First-principles data

| Formula | Symmetry | Functional | Result |
|---|---|---|---|
| AsGa6P4Sb | No. 1 | PBEsol | cell volume V (Z = 1) 262.6 Å³ |
| ClF3H2Na6 | No. 8 | HSEsol | unit cell volume (24 atoms) 341.5 Å³ |
| γ-glycine (C2H5NO2) | No. 144 | MACE-MPA-0+D3(BJ) (machine-learned potential) | volume of the unit cell (30 atoms) 244.6 Å³ |
| Ba2O6SbSc | No. 225 | r2SCAN | unit cell volume (40 atoms) 555.6 Å³ |
| Li3MnO3 | No. 136 | r2SCAN | volume of the conventional unit cell 275.5 Å³; number of formula units Z 4 |
| InSb-I | - | PET-MAD-S 1.6 (machine-learned potential) | cell volume V (8 atoms) 279.8 Å³ |
| BaZnSe2 | Pnma | r2SCAN | volume of the conventional unit cell 452.8 Å³; number of formula units Z 4; volume per atom 28.30 Å³ |
| Ga4IrRh2Ru | No. 166 | r2SCAN | cell volume V (hexagonal axes, 24 atoms) 325.0 Å³ |
| CoFe2Ni | No. 187 | PBEsol | unit cell volume (Z = 1) 42.29 Å³ |
| O6PdPtSr2 | No. 11 | r²SCAN+rVV10 | cell volume 270.2 Å³; number of atoms in the cell 20 |
| Co3Ni2RuTa2 | No. 65 | r2SCAN | conventional cell volume (Z = 2) 199.3 Å³ |
| Au2LaY | No. 38 | r2SCAN | volume of the unit cell (Z = 2) 206.0 Å³ |